Computed values

Compound & Symmetry & System & Method & Remark & Result \\
\hline
triclinic Sn(PF$_6$)F & P1, No. 1 & - & HSE & - & calculated direct band gap 6.28 eV; calculated band gap in the presence of spin-orbit coupling 6.20 eV; calculated spin-orbit-corrected direct band-gap energy 6.23 eV \\
LaSnBi & Cmcm & - & r2SCAN+rVV10 & - & cell volume per atom 31.1 A^3/atom \\
β-GaS & P63/mmc & Br on S's site & r2SCAN+rVV10 with HSE06 band edges & - & zero-phonon line for hole capture in charge state 0 1.68 eV; structural relaxation energy after a defect of charge 0 captures a hole 0.60 eV; avg. phonon energy (h⁺ capture at q = 0) 21 meV; Huang–Rhys factor (lower bound) for hole capture in the 0 charge state 28.0; classical barrier for nonradiative hole capture in charge state 0 0.49 eV; vertical emission energy for radiative hole capture by the 0 state 1.08 eV \\
baddeleyite-type hafnium oxide & - & complex formed by lutetium incorporated on the hafnium sublattice and yttrium incorporated on the hafnium sublattice & PBE0 & the host may rearrange around Lu_Hf–Y_Hf(+2); the host may rearrange around Lu_Hf–Y_Hf(+1) & double donor level (2+/+) above E$_v$ 0.61 eV \\
orthorhombic Cs$_2$AgZn(SCN)$_5$ & Pmn2$_1$, No. 31 & - & r²SCAN & - & E$_{hull}$ 169 meV per atom; cohesive energy 4.56 eV/atom; mass density 2.80 g/cm3 \\
triclinic MgNiW$_2$O$_8$ & P1, No. 1 & at a temperature of 300 K & r2SCAN+U & - & lattice thermal conductivity along the a axis 6.3 W/(m·K); κ$_{ph}$ ∥ b 5.5 W/(m·K); c-axis lattice thermal conductivity 4.0 W/(m·K) \\
tetragonal Hf$_4$ZrIr$_5$ & P4/mmm, No. 123 & - & r²SCAN & - & formation energy per atom -0.99 eV/atom \\
ScCoC & P42/mmc & spins alternating (110) planes & r²SCAN & doubtful & total magnetic moment per atom 0.00 Bohr magnetons per atom \\